Simulation summary

At the DFT (r2SCAN) level, Au₂ZnAl (No. 12) shows a position of the reflectivity dip of 700 nm and a reflectance at the dip of 71 %.
At the DFT (r2SCAN) level, Y₈PtP₃Se₄ (No. 166) shows a position of the reflectivity dip of 690 nm and a reflectance at the dip of 17 %.
At the DFT (r2SCAN) level, PdCuGa6 (C2/m) shows a position of the reflectivity dip of 670 nm and a reflectance at the dip of 69 %.
According to DFT (r2SCAN), Nb2Co2Pt (P4/mbm) has a position of the reflectivity dip of 560 nm and a reflectance at the dip of 54 %.
At the DFT (r2SCAN) level, Mg₂Ag₃Zn₃ (No. 47) shows a position of the reflectivity dip of 450 nm and a reflectance at the dip of 72 %.
At the DFT (r2SCAN) level, YScRuRh (No. 216) shows a position of the reflectivity dip of 400 nm and a reflectance at the dip of 34 %.
According to DFT (r2SCAN), SrAgZn₂Sn (No. 44) has a position of the reflectivity dip of 560 nm and a reflectance at the dip of 53 %.
At the DFT (r2SCAN) level, Ba₂SrPd₄Sn₃ (No. 115) shows a position of the reflectivity dip of 520 nm and a reflectance at the dip of 33 %.
According to DFT (r2SCAN), ScTiNi₂H₆ (No. 38) has a position of the reflectivity dip of 620 nm and a reflectance at the dip of 40 %.
According to DFT (r2SCAN), CaPdCuAs₂ (No. 119) has a position of the reflectivity dip of 460 nm and a reflectance at the dip of 42 %.
At the DFT (r2SCAN) level, Li5HgCd4 (P4/mmm) shows a position of the reflectivity dip of 600 nm and a reflectance at the dip of 78 %.
At the DFT (r2SCAN) level, Cu2TiSn (Pmmn) shows a position of the reflectivity dip of 470 nm and a reflectance at the dip of 39 %.
At the r2SCAN+rVV10 level, CuAuTe2 (I-42d) shows a position of the reflectivity dip of 450 nm and a reflectance at the dip of 5 %.
According to DFT (r2SCAN), Y5Cu4Zn (P4/mmm) has a position of the reflectivity dip of 420 nm and a reflectance at the dip of 33 %.
According to DFT (r2SCAN), Sc₆Rh₅Ga (No. 71) has a position of the reflectivity dip of 480 nm and a reflectance at the dip of 29 %.
According to r2SCAN+rVV10, RhTi₂Se₆ (No. 12) has a position of the reflectivity dip of 690 nm and a reflectance at the dip of 37 %.